Calculated properties

Calculations on HgCd₂ZnSe₄ (No. 121) (temperature: 400) with Boltzmann equation in r²SCAN+rVV10 yield a lattice thermal conductivity (κxx + κyy + κzz)/3 at 400 K (r2SCAN, BTE) of 0.99 W/m-K, a minimum principal component of κph(400 K) from the BTE at the r²SCAN level of 0.98 W/m-K, a ratio of κL in the most conductive direction to that in the least conductive at 400 K (Boltzmann transport, r²SCAN) of 1.02, a mean ratio of phonon line width to phonon frequency at 400 K (DFT-BTE, r2SCAN) of 5.27 % and a fraction of the phonon thermal conductivity carried by interband tunneling at 400 K (r2SCAN BTE) of 12.85 %.